Calculated properties

orthorhombic Ru7Ir (space group Cmm2) by r2SCAN → volume of the conventional unit cell 217.1 Å³, number of formula units Z 2
orthorhombic Y11Co4Ga9 (space group Cmmm) by r2SCAN → volume of the conventional unit cell (Z = 2) 1006 Å³
monoclinic Pt7Au2Cd3 (space group P2/m) by PBE → volume of the conventional unit cell 202.3 Å³, number of formula units Z 1
K2WCl6 (space group Fm-3m) by PET-OMAD-S (machine-learned potential) → volume of the conventional unit cell 905.3 Å³, number of atoms in the cell 36